Crystal; Space group; Method; Result
BiSbTe3; Cm; SevenNet-0+D3(BJ) (machine-learned potential); "volume of the conventional unit cell (30 atoms) 974.1 Å³; volume per atom 32.47 Å³"
CsAlS2; C2/c; DFT (r2SCAN); cell volume V (Z = 4) 501.1 Å³
RbBaNbO4; P4/nmm, no. 129; DFT (r2SCAN); "unit cell volume (Z = 2) 229.3 Å³; volume per atom 16.38 Å³"
FeTe2; Pnnm, no. 58; LAK; unit-cell volume (6 atoms) 166.7 Å³